orthorhombic InGaV2O6 (space group Ibca) by r²SCAN+U => conventional cell volume 876.8 Å³, number of formula units Z 8
orthorhombic InGa2P3 (space group Cmc2_1) by PBEsol => conventional cell volume 521.6 Å³, number of formula units Z 4